Calculated properties

Pd<sub>8</sub>NbTa<sub>2</sub> (space group No. 12)
functional: r2SCAN
interband ε2 (0.5 eV): 64
interband ε2 (0.75 eV): 45
interband ε2 (1 eV): 35
interband ε2 (1.25 eV): 31
interband ε2 (1.5 eV): 31
interband ε2 (2 eV): 27

Sn<sub>3</sub>Ni<sub>12</sub>W (space group No. 123)
functional: r2SCAN
interband ε2 (3 eV): 13
interband ε2 (5 eV): 9.0

Ga<sub>2</sub>Au<sub>5</sub>Cu<sub>4</sub> (space group No. 12)
functional: r2SCAN
interband ε2 (0.5 eV): 131
interband ε2 (0.75 eV): 88
interband ε2 (1 eV): 45
interband ε2 (1.25 eV): 24
interband ε2 (1.5 eV): 16
interband ε2 (2 eV): 10

InZn<sub>4</sub>Pt<sub>3</sub>La<sub>2</sub> (space group No. 115)
functional: r2SCAN
interband ε2 (3 eV): 11
interband ε2 (5 eV): 6.2

InAu<sub>4</sub> (space group No. 74)
functional: r2SCAN
interband ε2 (3 eV): 7.2
interband ε2 (5 eV): 5.0

Sr3AuIn (space group C2/m)
functional: r2SCAN
interband ε2 (0.5 eV): 62
interband ε2 (0.75 eV): 43
interband ε2 (1 eV): 34
interband ε2 (1.25 eV): 22
interband ε2 (1.5 eV): 18
interband ε2 (2 eV): 10

K2Sc2Bi2S (space group I4/mmm)
functional: r2SCAN+rVV10
interband ε2 (0.5 eV): 3.7
interband ε2 (0.75 eV): 3.8
interband ε2 (1 eV): 5.1
interband ε2 (1.25 eV): 7.1
interband ε2 (1.5 eV): 9.6
interband ε2 (2 eV): 8.5

Al<sub>3</sub>PdSr (space group No. 63)
functional: r2SCAN
interband ε2 (3 eV): 10
interband ε2 (5 eV): 5.1

Cu<sub>3</sub>TlTe<sub>3</sub> (space group No. 148)
functional: r2SCAN+rVV10
interband ε2 (3 eV): 8.6
interband ε2 (5 eV): 9.2

Pd6In2H (space group Fm-3m)
functional: r2SCAN
interband ε2 (0.5 eV): 19
interband ε2 (0.75 eV): 14
interband ε2 (1 eV): 27
interband ε2 (1.25 eV): 29
interband ε2 (1.5 eV): 40
interband ε2 (2 eV): 28

ZnRhNiZr (space group No. 119)
functional: r2SCAN
interband ε2 (0.5 eV): 21
interband ε2 (0.75 eV): 33
interband ε2 (1 eV): 34
interband ε2 (1.25 eV): 27
interband ε2 (1.5 eV): 26
interband ε2 (2 eV): 19

IrNi<sub>2</sub>Ta (space group No. 123)
functional: r2SCAN
interband ε2 (3 eV): 27
interband ε2 (5 eV): 10